CuAg2AsS4 (I-4) was studied in r²SCAN, where its G equals 15.8 GPa, its Young's modulus equals 43.9 GPa, its Poisson ratio equals 0.39, its theoretical density equals 4.77 g/cm^3, its hydrostatic bulk modulus equals 63.9 GPa and its universal anisotropy index A^U equals 0.64.
Sn5MgTe6 (C2/m) was studied in r2SCAN shifted to the HSE06 gap + spin-orbit coupling, where its calculated energy difference ΔE (absorption onset minus band gap) equals 0.01 eV, its direct absorption edge (α = 10 μm⁻¹) equals 0.84 eV, its α_dir(589 nm) equals 100 per μm and its ideal solar conversion efficiency of a 0.5 micron thick PV cell without phonon-assisted absorption equals 6.0 %.